First-principles data

orthorhombic LaPdAu2 intermetallic in Pmmn was studied in r2SCAN, where its absorption of a small sphere in water (400 to 700 nm) equals 18 μm²/μm³ and its absorption of a small sphere in water (700 to 1350 nm) equals 6.0 μm²/μm³.

Within r2SCAN, monoclinic AgAuZn4 intermetallic in C2/m is found to have an absorption of a small sphere in water (400 to 700 nm) of 11 μm²/μm³ and an absorption of a small sphere in water (700 to 1350 nm) of 2.6 μm²/μm³.

tetragonal ScRhGa5 intermetallic in P4/mmm was studied in r2SCAN, where its absorption of a small sphere in water (400 to 700 nm) equals 13 μm²/μm³ and its absorption of a small sphere in water (700 to 1350 nm) equals 5.3 μm²/μm³.

Within r2SCAN, B20 NiSi in P213 is found to have an absorption of a small sphere in water (400 to 700 nm) of 17 μm²/μm³ and an absorption of a small sphere in water (700 to 1350 nm) of 3.8 μm²/μm³.

Within r2SCAN, trigonal CaPt6B4 (calcium platinum boride) in P-3m1 is found to have an absorption of a small sphere in water (400 to 700 nm) of 19 μm²/μm³ and an absorption of a small sphere in water (700 to 1350 nm) of 8.6 μm²/μm³.

Within r2SCAN, MgIn5 in Cmmm is found to have an absorption of a small sphere in water (400 to 700 nm) of 3.2 μm²/μm³ and an absorption of a small sphere in water (700 to 1350 nm) of 0.85 μm²/μm³.

tetragonal TiFe4Si2 (titanium iron silicide) in P4_2/mnm was studied in r2SCAN, where its absorption of a small sphere in water (400 to 700 nm) equals 15 μm²/μm³ and its absorption of a small sphere in water (700 to 1350 nm) equals 4.3 μm²/μm³.

monoclinic BaAgAl intermetallic in P2_1/c was studied in r2SCAN, where its absorption of a small sphere in water (400 to 700 nm) equals 26 μm²/μm³ and its absorption of a small sphere in water (700 to 1350 nm) equals 5.9 μm²/μm³.

Within r2SCAN, ScHf2Si2 in P4/mbm is found to have an absorption of a small sphere in water (400 to 700 nm) of 14 μm²/μm³ and an absorption of a small sphere in water (700 to 1350 nm) of 5.3 μm²/μm³.

Within r2SCAN, hexagonal Mg5Ga2Al intermetallic in P6_3/mmc is found to have an absorption of a small sphere in water (400 to 700 nm) of 7.4 μm²/μm³ and an absorption of a small sphere in water (700 to 1350 nm) of 4.1 μm²/μm³.

Within r2SCAN, orthorhombic BaAg3In3 intermetallic in Pmmn is found to have an absorption of a small sphere in water (400 to 700 nm) of 18 μm²/μm³ and an absorption of a small sphere in water (700 to 1350 nm) of 4.0 μm²/μm³.

Sc4GeSe2S in P2/m was studied in r2SCAN, where its absorption of a small sphere in water (400 to 700 nm) equals 19 μm²/μm³ and its absorption of a small sphere in water (700 to 1350 nm) equals 14 μm²/μm³.